Ti₂GaC (No. 160) | r²SCAN | density of states at the Fermi energy 0.27 per eV per atom
Ca₃Al₄Si₂ (No. 189) | r²SCAN | density of states at the Fermi energy 0.40 per eV per atom
Na₂YF₆ (No. 189) | r²SCAN | density of states at the Fermi energy 0.83 per eV per atom
CaEu₂AsCl₃ (No. 123) | r²SCAN+rVV10 | density of states at the Fermi energy 0.061 per eV per atom
Hf₄Fe₃Ru (No. 123) | r²SCAN | density of states at the Fermi energy 0.23 per eV per atom
VP2 (C2/m) | r²SCAN | density of states at the Fermi energy 0.11 per eV per atom
Y2Ni5Si3 (Ibam) | r²SCAN | density of states at the Fermi energy 0.56 per eV per atom
La₂Zn₂Sn₃ (No. 63) | r²SCAN | density of states at the Fermi energy 0.22 per eV per atom
K₂Po₅ (No. 12) | r²SCAN+rVV10 | density of states at the Fermi energy 0.098 per eV per atom
Hf5Zr5Ga6 (Amm2) | r²SCAN | density of states at the Fermi energy 0.71 per eV per atom
Hf₃Cu₄Ge₂ (No. 189) | r²SCAN | density of states at the Fermi energy 0.32 per eV per atom
Sc₅Si₂Bi₂ (No. 64) | r²SCAN | density of states at the Fermi energy 0.57 per eV per atom
Sc2VRu5B2 (P4/mbm) | r²SCAN | density of states at the Fermi energy 0.64 per eV per atom
Ba₂NiOsO₆ (No. 164) | r²SCAN+U | density of states at the Fermi energy 0.53 per eV per atom
Y₅AuGa₄ (No. 123) | r²SCAN | density of states at the Fermi energy 0.44 per eV per atom
Mg₃Rh₂Ag (No. 65) | r²SCAN | density of states at the Fermi energy 0.19 per eV per atom